compound, symmetry, case, functional, electronic specific heat coefficient [mJ/(mol K²)]
ZnCoFeSi, #51, 2/2 superlattice, PBEsol+DMFT, 14.856
MoFe3, Pmmn, -, PBEsol+DMFT, 19.992
Mn₅C₃, #140, -, PBEsol+DMFT, 32.176
VWTa₂S₈, #25, -, PBEsol+DMFT, 29.51
VTaSi₂Sb₂, #99, -, PBEsol+DMFT, 4.422
Ga₂Ni₂LaMg, #164, (0001)-plane biaxial strain: +1.6%, PBEsol+DMFT, 9.312
GaAl₂Co₂Ir, #139, -, PBEsol+DMFT, 11.130
Zr2VN2, C2/m, "(110) surface, 4.1 Å film", PBEsol+DMFT, 10.165
NbZrCAs, #186, -, PBEsol+DMFT, 1.520
Ti₂MgO₄, #63, (001)-plane biaxial strain: +1.5%, PBEsol+DMFT, 9.800
Ti₂YN₃, #139, -, PBEsol+DMFT, 6.846
V₂ZrS₄Se₂, #164, -, PBEsol+DMFT, 54.135
CsRb2RhO4, I-4m2, -1% uniaxial strain along [001], PBEsol+DMFT, 12.296
CoNiGe, P-62m, "(10-10) surface, 5.7 Å film", PBEsol+DMFT, 33.72
TiCoRhCu, F-43m, -, PBEsol+DMFT, 13.372
RuLaC₂, #38, -, PBEsol+DMFT, 4.864